Computed values

When ScTe3 in P21/m is calculated with r²SCAN+rVV10, the r2SCAN+rVV10 work of adhesion to MgO(001) is 0.35 J m⁻² and the specific interfacial energy σ with the (001) face of MgO calculated using r2SCAN+rVV10 is 1.08 J m⁻².

We ran r²SCAN+rVV10 on OsW2V2 in #139 (partner: MgO(001)) and found that its r2SCAN+rVV10 work of adhesion to MgO(001) is 2.74 J m⁻².